Simulation summary

- ZrSn4S10 [C2/m]: r2SCAN+D3(BJ) volume of the conventional unit cell (Z = 2) 691.8 Å³, volume per atom 23.06 Å³
- GaAlB2As4 [P1]: PET-OMat-S (machine-learned potential) unit cell volume (16 atoms) 298.9 Å³
- rhombohedral Th$_2$Ca$_2$N$_3$ [R$\bar{3}$m]: optB86b-vdW volume of the conventional unit cell (hexagonal axes) 413.3 Å³, number of atoms in the cell 21
- tetragonal Sn$_2$ZrHfAs$_2$ [P4mm]: PET-OMAD-S (machine-learned potential) volume of the conventional unit cell 126.4 Å³, number of atoms in the cell 6
- cubic PtMgCdSb [F$\bar{4}$3m]: N12 unit cell volume (Z = 4) 308.7 Å³
- rhombohedral In$_4$HgAs$_4$S [R3m]: SevenNet-0+D3(BJ) (machine-learned potential) volume of the unit cell (hexagonal axes) 840.6 Å³, number of formula units Z 3
- orthorhombic MoW$_2$Ge$_6$ [C222]: PET-OMAD-S (machine-learned potential) volume of the unit cell (18 atoms) 267.3 Å³
- cubic Ag$_3$Cd [Pm$\bar{3}$m]: PBEsol volume of the conventional unit cell (4 atoms) 69.43 Å³
- tetragonal LuSiGeNbO$_8$ [I$\bar{4}$m2]: MACE-MPA-0 (machine-learned potential) volume of the conventional unit cell (Z = 2) 278.4 Å³
- CaMgAgGa [F-43m]: LDA cell volume V 315.9 Å³, number of atoms in the cell 16
- orthorhombic GaAl$_5$Mg$_2$Ba$_2$ [C222]: r2SCAN unit cell volume 499.8 Å³, number of formula units Z 2
- tetragonal PbLi$_2$GeSe$_4$ [I$\bar{4}$2m]: HSE06 cell volume V (16 atoms) 381.1 Å³
- rhombohedral W$_2$CSe$_2$ [R$\bar{3}$m]: r2SCAN+D3(BJ) unit cell volume (hexagonal axes) 253.0 Å³, number of atoms in the cell 15
- orthorhombic Cu$_3$Ru$_2$NiCo [Imm2]: PBEsol unit cell volume 163.9 Å³, number of atoms in the cell 14
- triclinic Eu$_2$GeRuO$_8$ [P1]: r2SCAN unit cell volume (Z = 1) 150.8 Å³
- CaZrP [P4/nmm]: OFR2 volume of the conventional unit cell (6 atoms) 130.1 Å³, volume per atom 21.68 Å³